| formula | space group | case | functional | result |
|---|---|---|---|---|
| fergusonite LaNbO<sub>4</sub> | - | H<sub>i</sub> center | DD-RSH-CAM | (1+/0) thermodynamic transition level above the valence band edge 4.87 eV; (1+/0) thermodynamic transition level below the conduction band edge 1.72 eV; (0/1-) thermodynamic transition level above the valence band edge 4.99 eV; (0/1-) thermodynamic transition level below the conduction band edge 1.59 eV |
| rhombohedral ordered HgSe<sub>0.4</sub>Te<sub>0.6</sub> | R3m | - | r²SCAN | atomic volume 33.1 Å3/atom |
| tetragonal ordered Mg<sub>0.5</sub>Zn<sub>0.5</sub>Te | P-4m2 | hole transport | HSE06 + SOC | Seebeck coefficient at 600 K and a carrier concentration of 1e+18 cm⁻³ 594 μV K⁻¹; Seebeck coefficient at 600 K and a carrier concentration of 1e+19 cm⁻³ 396 μV K⁻¹; Seebeck coefficient at 600 K and a carrier concentration of 1e+20 cm⁻³ 208 μV K⁻¹; Seebeck coefficient at 600 K and a carrier concentration of 1e+21 cm⁻³ 73 μV K⁻¹ |
| ZrMo2Ga4 | I4/mmm | no spin | r²SCAN | volumetric mass density 8.29 g/cm^3; cohesive energy 4.38 eV atom⁻¹; Fermi-level density of states 0.424 per eV per atom |